Computed values

| compound | space group | case | method | result | experiment |
|---|---|---|---|---|---|
| FePd₃ | P6₃/mmc, No. 194 | - | r2SCAN | Js 0.87 T; spin polarization of the density of states at the Fermi level -41 % | FePd3 (Cu3Au type (L1_2), Pm-3m): saturation moment per atom 0.975 μB |
| Sr₂Zn₄GeSi₃ | P4̄m2, No. 115 | Si_Zn× (site 3 of 3), 30-atom cell | HSEsol | near-Fermi-level density of states (DOS, window half-width ≈ 0.4 eV) 0.160 states/eV per atom | - |
| CaAg₂SnS₄ | I4̄2m, No. 121 | negative charge carriers (e⁻) | r2SCAN + SOC | 300 K Seebeck coefficient when doped to 1e+18 carriers per cubic centimeter -327 μV K⁻¹; 300 K Seebeck coefficient when doped to 1e+19 carriers per cubic centimeter -148 μV K⁻¹; 300 K Seebeck coefficient when doped to 1e+20 carriers per cubic centimeter -42 μV K⁻¹ | - |
| NbNi | P2₁/m, No. 11 | - | PBEsol | softest optical mode frequency at q = 0 (negative if unstable) 98.65 cm-1; EPC constant λ 0.651; electronic mean free path ℓ at 300 K 2.835 nm | - |
| C₂H₄N₈O₂Rb₂ | P2₁/c, No. 14 | - | r2SCAN+rVV10 | main component Vzz of the EFG tensor at O -13.1 ×10²¹ V/m²; ηQ(O) 0.78; O NQCC (absolute value) 8.13 MHz; position of the highest-frequency peak in the oxygen NQR spectrum 2.23 MHz | - |
| La₄Co₃ | R3̄m, No. 166 | - | r2SCAN | shear modulus 20.1 GPa; Young's modulus (Y) 52.2 GPa; Poisson ratio 0.30; density ρ 6.93 g/cm3; bulk modulus 43.9 GPa; A^U 2.7 | - |
| V₅Mo₄Mn | P4/mmm, No. 123 | - | r2SCAN | interband imaginary permittivity ε″ at 3 eV 23; interband imaginary permittivity ε″ at 5 eV 14 | - |
| Zr2TeS3 | C2/m | - | r2SCAN+rVV10 | S a-axis RMS displacement at 298 K 0.104 Å; r.m.s. amplitude of vibration of sulfur parallel to the b axis at 298 K 0.087 Å; square root of the c-axis mean-square displacement (MSD) of S at 298 K 0.092 Å | - |